Simulation summary

With r2SCAN meta-GGA, we obtain for SrNi₂Rh (R3̄m) a ρ_calc of 6.63 g/cm^3.
With DFT (PBEsol), we obtain for Y₄Pd₃Ga₁₆ (P4/mmm) a ρ_calc of 7.24 g/cm^3, an E_hull (compound itself excluded from the hull) of 5 meV atom⁻¹ and a density of states at the Fermi energy of 0.24 per eV per atom.
With r2SCAN meta-GGA, we obtain for Ag2HgSnTe4 (I-4) a ρ_calc of 6.38 g/cm^3, an E_hull (compound itself excluded from the hull) of -13 meV atom⁻¹ and a cohesive energy of 2.50 eV/atom.
Calculations on Ti₅NbC₃ (P31m) with r2SCAN meta-GGA yield a ρ_calc of 5.095 g/cm^3, an avg. NN distance rNN of 2.121 Å, a cell parameter a of 5.307 Å, a lattice parameter c of 4.921 Å and an average of the 3 shortest interatomic distances from the Ti site of 2.119 Å.
With r2SCAN meta-GGA, we obtain for Zr₃Nb₂Sn₂Si (P6₃/mmc) a ρ_calc of 7.44 g/cm^3, an E_hull (compound itself excluded from the hull) of 44 meV atom⁻¹, a cohesive energy of 5.75 eV/atom and a density of states at the Fermi energy of 0.62 per eV per atom.
With r2SCAN meta-GGA, we obtain for magnetite (ferrosoferric oxide) (Fd3̄m) (uniaxial strain ∥ [110]: -1%) a ρ_calc of 5.267 g/cm^3, an avg. NN distance rNN of 1.926 Å, a minimum distance from Fe to its nearest neighbors of 1.874 Å, a maximum distance from Fe to its first-shell neighbors of 2.077 Å and a mean transverse strain ε_trans of 0.644 %. When unstrained Fe3O4 (inverse spinel, Fd-3m) is measured, the density is 5.2 g/cm³.
Calculations on amorphous Ge25S75 with r²SCAN+rVV10 (remark: a learned potential made the glass) yield a density d of 2.47 g/cm^3.
Calculations on AlInSiS (Cc) with r2SCAN meta-GGA yield a ρ_calc of 3.455 g/cm^3, an avg. NN distance rNN of 2.433 Å, a cell parameter a of 8.151 Å, a b-axis lattice constant of 8.176 Å, a lattice parameter c of 7.047 Å and a cell angle beta (conventional cell) of 124.2 deg.
Calculations on rock-salt lead polonide with r²SCAN+rVV10 yield a ρ_calc of 9.54 g/cm^3, an E_hull (compound itself excluded from the hull) of -143 meV atom⁻¹ and a cohesive energy of 3.11 eV/atom. In experiments on PbPo (Fm-3m), the density is 9.6 g/cm³ (halite).
With r²SCAN+rVV10, we obtain for Si₀.₆B₀.₃₂Zr₀.₀₈O₁.₈₄ glass (remark: a learned potential made the glass) a density d of 2.32 g/cm^3.
With r2SCAN meta-GGA, we obtain for ZrTl3Cd3 (R3m) (2 + 2 superlattice) a ρ_calc of 9.686 g/cm^3, an avg. NN distance rNN of 3.041 Å, a cell parameter a of 6.339 Å, a lattice parameter c of 30.79 Å, a mean nearest-neighbour (NN) distance of thallium for a coordination number of 10 of 3.193 Å and a mean nearest-neighbour (NN) distance of cadmium for a coordination number of 10 of 3.130 Å.
With r2SCAN meta-GGA, we obtain for Ag₂HfTeO₆ (R3) (remark: elastically unstable) a ρ_calc of 7.37 g/cm^3.
Calculations on CaLaN (P4/nmm) with r2SCAN meta-GGA yield a ρ_calc of 4.29 g/cm^3, an E_hull (compound itself excluded from the hull) of 54 meV atom⁻¹, a cohesive energy of 4.57 eV/atom and a density of states at the Fermi energy of 0.45 per eV per atom.
Calculations on Pd₅GaAs (P4/mmm) with r2SCAN meta-GGA yield a ρ_calc of 10.42 g/cm^3, an E_hull (compound itself excluded from the hull) of -17 meV atom⁻¹, a cohesive energy of 4.25 eV/atom and a density of states at the Fermi energy of 0.12 per eV per atom.
Calculations on Al₀.₅₄Mg₀.₃₇Si₀.₀₉O₁.₃₆ glass with r²SCAN+rVV10 (remark: a learned potential made the glass) yield a volumetric mass density of 2.978 g/cm^3, a Young's modulus (Y) of 127.522 GPa, an average cation coordination number of 4.492, an average bond length d_avg of 1.875 Å and an energy of formation ΔEf of -3.113 eV/atom.
Calculations on In4PAs3 (Amm2) with r2SCAN meta-GGA yield a ρ_calc of 5.342 g/cm^3, an avg. NN distance rNN of 2.604 Å, a cell parameter a of 4.283 Å, a b-axis lattice constant of 8.568 Å, a lattice parameter c of 12.11 Å and an average of the 4 shortest interatomic distances from the In site of 2.623 Å.
With r2SCAN meta-GGA, we obtain for Co2NiInN (P4/mmm) a ρ_calc of 9.03 g/cm^3.
Calculations on Ge₀.₄₄Zr₀.₃₁Nb₀.₁₈Si₀.₀₇O₂.₀₉ glass with r²SCAN+rVV10 (remark: a learned potential made the glass) yield a density d of 4.38 g/cm^3.
With r²SCAN+rVV10, we obtain for AgZn₂GaSe₄ (I4̄2m) a ρ_calc of 5.53 g/cm^3, an E_hull (compound itself excluded from the hull) of 9 meV atom⁻¹ and a cohesive energy of 3.21 eV/atom.
With DFT (PBEsol), we obtain for MnCo₇ (Im3̄m) a ρ_calc of 8.994 g/cm^3, an avg. NN distance rNN of 2.411 Å, a cell parameter a of 5.568 Å and an average of the 8 shortest interatomic distances from the Co site of 2.411 Å.
Calculations on Mn₂Al (I4/mmm) with r2SCAN meta-GGA yield a ρ_calc of 5.61 g/cm^3, an E_hull (compound itself excluded from the hull) of 38 meV atom⁻¹, a cohesive energy of 3.54 eV/atom and a density of states at the Fermi energy of 0.77 per eV per atom.
Calculations on Y₂Fe₃Al (R3̄m) with r2SCAN meta-GGA yield a ρ_calc of 5.89 g/cm^3, an E_hull (compound itself excluded from the hull) of 55 meV atom⁻¹, a cohesive energy of 4.42 eV/atom and a density of states at the Fermi energy of 0.69 per eV per atom.
With r²SCAN+rVV10, we obtain for Hg₇Cd₂₄RuTe₃₂ (P4̄3m) a ρ_calc of 6.24 g/cm^3, an E_hull (compound itself excluded from the hull) of 49 meV atom⁻¹, a cohesive energy of 2.32 eV/atom and a density of states at the Fermi energy of 0.00 per eV per atom.
With r²SCAN+rVV10, we obtain for Se₀.₈₇As₀.₁₃ glass (remark: a learned potential made the glass) a density d of 4.27 g/cm^3.
Calculations on Ta₀.₆₈Zr₀.₃₂O₂.₃₄ glass with r²SCAN+rVV10 (remark: a learned potential made the glass) yield a volumetric mass density of 7.214 g/cm^3, a Young's modulus (Y) of 115.455 GPa, an average cation coordination number of 6.079, an average bond length d_avg of 2.032 Å and an energy of formation ΔEf of -3.216 eV/atom.
With r2SCAN meta-GGA, we obtain for MoTi₃C₄ (I4/mmm) a ρ_calc of 5.905 g/cm^3, an avg. NN distance rNN of 2.152 Å, a cell parameter a of 4.319 Å, a lattice parameter c of 8.672 Å and an average of the 6 shortest interatomic distances from the Mo site of 2.171 Å.
Calculations on Cs4Nb20S41 (R3m) with r²SCAN+rVV10 yield a ρ_calc of 3.80 g/cm^3, an E_hull (compound itself excluded from the hull) of 9 meV atom⁻¹, a cohesive energy of 5.39 eV/atom and a density of states at the Fermi energy of 0.27 per eV per atom.
With r²SCAN+U, we obtain for Bi₁₂NiO₂₀ (C2) a ρ_calc of 9.08 g/cm^3.
With r2SCAN meta-GGA, we obtain for MgZr₂Co₂ (P4/mbm) a ρ_calc of 6.28 g/cm^3.
Calculations on BaSrCoWO6 (R3m) with r²SCAN+U yield a ρ_calc of 7.21 g/cm^3.
Calculations on niobium digermanide (NbGe₂) (Fddd) with r2SCAN meta-GGA yield a ρ_calc of 8.08 g/cm^3, an E_hull (compound itself excluded from the hull) of 38 meV atom⁻¹, a cohesive energy of 5.02 eV/atom and a density of states at the Fermi energy of 0.34 per eV per atom. In the lab, NbGe2 (CrSi2 type, P6222) shows a density of 8.295 g/cm³ (X-ray density).
Calculations on Sc2GeTe4 (R-3m) with r²SCAN+rVV10 yield a ρ_calc of 5.49 g/cm^3, an E_hull (compound itself excluded from the hull) of 76 meV atom⁻¹ and a cohesive energy of 4.19 eV/atom.